Calculated properties

According to HSEsol, ErTiSi in P4/nmm (biaxially strained by +2.4% in the (110) plane) (remark: doubtful) has a density of states within about 0.2 eV of the Fermi level of 0.453 states/eV per atom.
At the HSE12s level, InSb in P6_3/mmc (in the InAs lattice) shows a density of states within about 0.2 eV of the Fermi level of 0.310 states/eV per atom and a mean Fermi velocity of 10.85 10⁵ m/s.
At the HSE06 level, the (100) surface plane of BaPdP in I4_1md (6.6 Å thick film) shows a density of states within about 0.2 eV of the Fermi level of 0.627 states/eV per atom.
At the HSE06 level, a (100) film of Sc3PdO (about 9 Å thick (on the ordered crystal's own axes), with Lu for the outermost Sc) shows a density of states within about 0.2 eV of the Fermi level of 0.544 states/eV per atom.